{"compound": "Sc4CuIn3", "space_group": "P4/mmm", "method": "r2SCAN", "unscreened Drude plasma energy [eV]": 3.49, "minimum unscreened ħω_p over polarizations [eV]": 2.89, "ħω of the lowest plasmon [eV]": 12.89, "solar absorptance at zero transmittance [%]": 47, "fraction of daylight transmitted by a 10-nm-thick film [%]": 26, "hyperbolic bandwidth [eV]": 0.00}
{"compound": "Sc3Ge2S", "space_group": "Immm", "method": "r2SCAN", "relative increase in electrical resistivity with temperature at 300 K [% per K]": 0.37, "volume resistivity at 77 K [uOhm cm]": 3.9, "resistivity of a 8 nm nanowire along the most favorable of the three axes at 300 K [uOhm cm]": 35, "current-weighted average electron MFP ⟨ℓ⟩ at 300 K [nm]": 7.7, "Drude momentum relaxation time at 300 K [fs]": 13, "electronic contribution to the thermal conductivity at 300 K (Wiedemann–Franz law) [W/(m·K)]": 26}
{"compound": "η-Mn3N2", "space_group": "I4/mmm, #139", "method": "r²SCAN+rVV10", "average volume per atom [Å^3/atom]": 10}
{"compound": "Sn4AuNi", "space_group": "P4/mmm, #123", "system": "neutral Sn_{Au}, 24-site supercell", "method": "BEEF-vdW", "near-Fermi-level density of states (DOS, window half-width ≈ 0.4 eV) [states/eV per atom]": 0.480}
{"compound": "1T-SnSe2", "space_group": "P-3m1, #164", "system": "temperature: 600, carriers: holes, doping: 19", "method": "r2SCAN", "fraction of hole scattering due to polar phonons in the pure crystal at 600 K [%]": 83, "Fröhlich scattering rate for holes in the pristine material at 600 K [per ps]": 166.9, "AMSET-predicted p-type electrical conductivity at a carrier density of 10¹⁹ cm⁻³ and T = 600 K [S/cm]": 17, "deformation potential constant for holes [eV]": 2.8, "ε∞ used in AMSET": 9.2}
{"compound": "CuS", "space_group": "Fm-3m", "method": "HISS", "computed energy band gap [eV]": 0.0}
{"compound": "CdInCl3", "space_group": "Pnma", "system": "(102) surface", "method": "r²SCAN+rVV10", "surface energy σ [J/m2]": 0.2}
{"compound": "B60N27H8Si5 glass (density 2.475 g/cm³)", "method": "r²SCAN+rVV10", "remark": "a learned potential made the glass; this method failed its lab check; its conductivities tend to be low", "Allen-Feldman thermal conductivity at 100 K [W/(m·K)]": 0.438, "Allen-Feldman thermal conductivity at 150 K [W/(m·K)]": 0.744, "Allen-Feldman thermal conductivity at 200 K [W/(m·K)]": 1.02, "Allen-Feldman thermal conductivity at 250 K [W/(m·K)]": 1.24, "Allen-Feldman thermal conductivity at 400 K [W/(m·K)]": 1.68, "Allen-Feldman thermal conductivity at 500 K [W/(m·K)]": 1.84}